Calculated properties

Q: What does r²SCAN give for a Ge<sub>O</sub> center (site 4 of 5) in monoclinic VInO<sub>4</sub> in No. 12 (1 in 16) (remark: doubtful: two programs disagree under PBEsol)?
A: The largest atomic spin magnetic moment is 0.756 μB.